## SrBa4O5 (I4/m)
MACE-MPA-0 (machine-learned potential) results
cell volume: 419.8 Å³
number of formula units Z: 2

## K2SCl4 (I4/mmm)
LAK results
cell volume (14 atoms): 396.4 Å³

## Lu15BiZr16O56 (C2)
r2SCAN meta-GGA results
cell volume: 2788 Å³
number of formula units Z: 2

## Al5GaCo6 (Cmmm)
MACE-MPA-0 (machine-learned potential) results
cell volume: 279.3 Å³
number of formula units Z: 2
volume per atom: 11.64 Å³

## OsCuLi4O6 (C2)
r2SCAN+U results
cell volume: 216.7 Å³
number of formula units Z: 2

## CuCaLi3Te3 (P2_1/m)
r2SCAN+rVV10 results
cell volume (16 atoms): 379.8 Å³

## PbFeCaSrO6 (F-43m)
BEEF-vdW results
cell volume: 540.8 Å³
number of atoms in the cell: 40
volume per atom: 13.52 Å³

## vacancy-ordered double perovskite cesium tin(IV) chloride
GGA-PBEsol results
cell volume: 1106 Å³
number of formula units Z: 4
volume per atom: 30.73 Å³

## Au2Nb (P6/mmm)
r2SCAN meta-GGA results
cell volume: 51.64 Å³
number of atoms in the cell: 3

## SnZrPb2O6 (P4/mmm)
GGA-PBE results
cell volume (10 atoms): 143.5 Å³

## NbAl (Cmmm)
WC results
cell volume (Z = 2): 65.95 Å³

## MoZr3C4 (I4/mmm)
DFT-LDA results
cell volume: 188.6 Å³
number of atoms in the cell: 16
volume per atom: 11.79 Å³

## Pd6Hg2B (Fm-3m)
r2SCAN meta-GGA results
cell volume: 549.4 Å³
number of atoms in the cell: 36

## ZnCd5Se2S2Te2 (Cm)
CAM-B3LYP results
cell volume: 691.6 Å³
number of atoms in the cell: 24
volume per atom: 28.82 Å³

## AlCuMg (Imma)
AM05 results
cell volume (Z = 4): 186.8 Å³
volume per atom: 15.57 Å³

## Ni2LuLaSi4 (Amm2)
r2SCAN meta-GGA results
cell volume: 267.4 Å³
number of formula units Z: 2

## Te2MoO9 (Cmmm)
GGA-PBE results
cell volume (Z = 2): 333.7 Å³

## chalcopyrite magnesium germanium phosphide
HSE06 hybrid DFT results
cell volume: 351.4 Å³
number of atoms in the cell: 16

## Pt3PbS4 (Pmmm)
PET-OMAD-S (machine-learned potential) results
cell volume: 167.6 Å³
number of formula units Z: 1

## BAl2N3 (Cc)
r2SCAN+SOC results
cell volume: 210.7 Å³
number of atoms in the cell: 24

## potassium tetrafluoroaluminate (KAlF4) (P4/mbm)
r2SCAN meta-GGA results
cell volume: 155.8 Å³
number of atoms in the cell: 12

## In4Au3K (P4/mmm)
r2SCAN meta-GGA results
cell volume: 200.8 Å³
number of formula units Z: 1
volume per atom: 25.10 Å³

## Sn2MgCaO6 (Imm2)
GGA-PBEsol results
cell volume: 239.4 Å³
number of atoms in the cell: 20

## magnesium silicon arsenide (MgSiAs2) (P-4m2)
r2SCAN meta-GGA results
cell volume (Z = 1): 93.20 Å³